Simulation summary

YMgSn2 (#123) by r2SCAN meta-GGA => resistivity times mean free path along worst axis 14.1 ×10⁻¹⁶ Ω m²
Co3AgCu3 (R3m), (11-20) surface, 6.4 Å film by r2SCAN meta-GGA (remark: doubtful) => spin polarisation near the Fermi level -41.24 %
Mg2Hg3Zn2Te7 (Cm), Sb substituting for Te (site 5 of 7), 14.3% Sb by HSE06 hybrid DFT => computed widest gap near the Fermi level 0.292 eV, computed gap between filled and empty levels 0.000 eV
ZrSnGe2O8 (#44) by r2SCAN meta-GGA => lowest optical phonon at the zone centre (negative if imaginary) 44.81 cm⁻¹
WxCr1−xB (x = 0.5) (#141), random alloy by r2SCAN meta-GGA => volume 9.5 Å³ per atom
MnPt9Sb2 (#123) by r2SCAN meta-GGA => resistivity times mean free path along worst axis 44.3 ×10⁻¹⁶ Ω m², spin polarisation of current -6 %
Sr2Pd2Al (#43) by r2SCAN meta-GGA => rms displacement at 298 K (Sr, a) 0.109 Å, rms displacement at 298 K (Sr, b) 0.116 Å, rms displacement at 298 K (Sr, c) 0.109 Å, rms displacement at 298 K (Pd, a) 0.115 Å, rms displacement at 298 K (Pd, b) 0.104 Å, rms displacement at 298 K (Pd, c) 0.115 Å
Na2SiTeO6 (#146) by SevenNet-0 (machine-learned potential) => lowest optical phonon at the zone centre (negative if imaginary) 170.9 cm⁻¹
Cs2SeI4 (#139) by r²SCAN+rVV10 shifted to the HSE06 gap => refractive index at 589 nm (across c) 2.60, refractive index at 589 nm (along c) 1.74
ordered Cs0.5K0.5HS (#6), +1% biaxial strain in the (100) plane by HISS => computed smallest direct gap 4.570 eV
Sr2CaSnS4 (#10), 119Sn Mössbauer spectrum by r²SCAN+rVV10 => isomer shift against CaSnO3 or SnO2 (Sn) 4.12 mm/s, quadrupole splitting (Sn) -0.02 mm/s, field gradient Vzz (Sn) 0.24 ×10²¹ V/m², field gradient's asymmetry (Sn) 0.18
TlIn2UCl8 (P2/m) by r²SCAN+rVV10 shifted to the HSE06 gap => refractive index at 589 nm (perpendicular to the ab plane) 1.72, refractive index at 589 nm (along b) 2.07, refractive index at 589 nm (along a) 2.09
Sr3In3Sn8 (#71) by r2SCAN meta-GGA => nearest neighbours (In–Sn) 3.02 Å, nearest neighbours (Sn–Sn) 3.02 Å, nearest neighbours (Sr–In) 3.41 Å, nearest neighbours (Sr–Sn) 3.66 Å
C15b HfNi5 by r²SCAN with spin–orbit coupling => orbital moments (spins along a, Hf) -0.006 μB
NASICON-type NaHf2(AsO4)3, neutral V_O center, site 36f at 0.01 0.19 0.19, O-rich by r2SCAN meta-GGA => unrelaxed formation energy 4.04 eV, change of net moment 0.0 μB
CaMnBr4 (#12) by r²SCAN+U+rVV10 => hole density of states mass 9.5 m_e, effective density of valence states at 300 K 7.4e+20 per cm³, distance to the next valence band of its spin 0.01 eV
RbHgI3·H2O (Cc) by r²SCAN+rVV10 => mean Bader basin volume (Rb) 29.4 Å³, mean Bader basin volume (Hg) 27.5 Å³, mean Bader basin volume (O) 20.1 Å³, mean Bader basin volume (H) 2.9 Å³, mean Bader basin volume (I) 50.0 Å³
Cs2Rb2TlBr5 (C2) by r2SCAN meta-GGA => transverse speed of sound in a polycrystal 1.220 km/s, elastic Debye temperature 115.3 K
Zn2SbFe3O8 (#166) by HSE06 hybrid DFT => net magnetic moment 0.93 μB per atom
NH4Eu(SO4)2 (P21/c) by r²SCAN+rVV10 => electron mass within layers 49 m_e, electron density of states mass 20 m_e, effective density of conduction states at 300 K 2.2e+21 per cm³, distance to the next conduction band of its spin 0.00 eV, distance to the conduction bottom of the other spin 3.94 eV, hole mass 16 m_e
Ti2AlN(0001) [P63/mmc] on B4C(010) [Cm] by r²SCAN+rVV10 with HSE06 band edges (remark: this method failed a lab check: a barrier's change between two metals on one substrate) => electron barrier 2.31 eV, hole barrier 1.48 eV
Cs2SiH6 (#225) by DD-r²SCANH with spin-orbit coupling => computed band gap 4.88 eV
tritin tetroxide (#55), at 300 K by r2SCAN meta-GGA => lattice thermal conductivity within one 100 nm grain (a) 1.6 W/(m K), lattice thermal conductivity within one 100 nm grain (b) 2.9 W/(m K), lattice thermal conductivity within one 100 nm grain (c) 8.7 W/(m K)
CClN (#59) by rVV10 => lowest optical phonon at the zone centre (negative if imaginary) 72.10 cm⁻¹
zinc-blende chromium mononitride by r²SCAN with spin–orbit coupling => orbital moments (spins along a, Cr) -0.011 μB
ordered SrS0.5Te0.5 (#166) by PET-OMAD-S (machine-learned potential) => volume 31.0 Å³ per atom
LiTaO2 (#194), element: O, hole: whole by r²SCAN, with a whole hole => first inflection of the O K edge with a whole hole 533.1 eV, first peak of the O K edge with a whole hole 533.7 eV, cross-section at the first peak of the O K edge with a whole hole 1.453 Mb, tallest peak of the O K edge with a whole hole 533.7 eV
Ca5B3O9F (Cm), at 8 GPa by DD-RSH-CAM => computed smallest direct gap 8.851 eV
Fe2IrGe (#216) by r2SCAN meta-GGA => elastic constant (C11) 228 GPa, elastic constant (C12) 193 GPa, elastic constant (C44) 107 GPa
La4H11F (#8) by r²SCAN-L (remark: doubtful: it includes the strain energy of another functional's geometry) => formation energy -0.99 eV per atom
YAu2Ga2 (#129) by r2SCAN meta-GGA => field gradient Vzz (Y) 3.15 ×10²¹ V/m², field gradient's asymmetry (Y) 0.00
BaOsFeO6 (#162) by GGA-PBEsol => net magnetic moment 0.30 μB per atom